Calculated properties

monoclinic BaYBSe₄ in P2₁/m, No. 11 | r2SCAN | computed widest DOS gap near the Fermi level EF: 1.741 eV | computed HOMO-LUMO energy gap ΔEHL: 1.741 eV
AgGaBr2I2 in P1, neutral He interstitial, 30-atom cell | r2SCAN-L | computed widest DOS gap near the Fermi level EF: 2.797 eV | computed HOMO-LUMO energy gap ΔEHL: 2.797 eV
orthorhombic strontium selenite (SrSeO₃) in Pnma, No. 62, Sb substitutional on Se (Sb_{Se}), Sb doping level: 25% | HSE06 (remark: doubtful: the k-mesh, or the interpolation on it, may be too coarse) | computed widest DOS gap near the Fermi level EF: 1.321 eV | total magnetization of the cell: 0.333 μ_B | largest single-site spin moment (m_max): 0.153 μ_B
orthorhombic In₃GaP₂As₂ in Fmm2, No. 42 | r2SCAN | computed widest DOS gap near the Fermi level EF: 0.679 eV | computed HOMO-LUMO energy gap ΔEHL: 0.679 eV
orthorhombic BeHg₃Se₂Te₂ in Pmm2, No. 25 | HSE06 | computed widest DOS gap near the Fermi level EF: 0.245 eV | computed HOMO-LUMO energy gap ΔEHL: 0.245 eV
In2Po5, sheet | HISS | computed widest DOS gap near the Fermi level EF: 1.575 eV | computed HOMO-LUMO energy gap ΔEHL: 1.575 eV
orthorhombic KLaTi₂O₆ in Amm2, No. 38, Se substitutional on O (Se_{O}) (site 3 of 3), 1-in-24 replacement | PBEsol | computed widest DOS gap near the Fermi level EF: 1.847 eV | computed HOMO-LUMO energy gap ΔEHL: 1.847 eV
trigonal Ba₃Ti₂MnO₉ in P3̄m1, No. 164, neutral Ti antisite on the Ba site (Ti_{Ba}) (site 1 of 2), 45-site supercell | HSE06 (remark: doubtful: the cell's symmetry or starting geometry may have kept it from a lower structure) | computed widest DOS gap near the Fermi level EF: 1.918 eV | computed HOMO-LUMO energy gap ΔEHL: 0.745 eV
wolframite indium niobate | DD-RSH-CAM | computed widest DOS gap near the Fermi level EF: 6.022 eV | computed HOMO-LUMO energy gap ΔEHL: 6.022 eV
rhombohedral Sr₃ZnPtO₆ in R3̄c, No. 167 | Hartree-Fock | computed widest DOS gap near the Fermi level EF: 12.90 eV | computed HOMO-LUMO energy gap ΔEHL: 12.90 eV
monoclinic CuCdAlS₃ in Cm, No. 8, neutral missing S atom (v_{S}) (next to 1 Al, 2 Cd and 1 Cu), 36-site supercell | HSE06 | computed widest DOS gap near the Fermi level EF: 1.765 eV | computed HOMO-LUMO energy gap ΔEHL: 1.765 eV
monoclinic HfTi₂VO₈ in Cm, No. 8, neutral missing O atom (Va_{O}) (site 3 of 8), 36-site supercell | HSE06 | computed widest DOS gap near the Fermi level EF: 2.080 eV | computed HOMO-LUMO energy gap ΔEHL: 2.080 eV | total magnetization of the cell: 5 μ_B | largest single-site spin moment (m_max): 1.517 μ_B
triclinic MgCd₃Hg₃S₇ in P1, No. 1, Cu substitutional on Cd (Cu_{Cd}) (site 1 of 3), 1-in-6 replacement | LDA | computed widest DOS gap near the Fermi level EF: 0.353 eV | computed HOMO-LUMO energy gap ΔEHL: 0.000 eV
WMoS₂Te₂, neutral S antisite on the Te site (S_{Te}) (next to 2 Mo and 1 W) in a sheet, 36-site supercell | HSE06 | computed widest DOS gap near the Fermi level EF: 1.617 eV | computed HOMO-LUMO energy gap ΔEHL: 1.617 eV
Pb7SSe4Te2 in Fmm2 | HSE06 | computed widest DOS gap near the Fermi level EF: 0.771 eV | computed HOMO-LUMO energy gap ΔEHL: 0.771 eV
monoclinic K₅AuCl₄ in C2/m, No. 12 | HSE06 | computed widest DOS gap near the Fermi level EF: 3.979 eV | computed HOMO-LUMO energy gap ΔEHL: 3.979 eV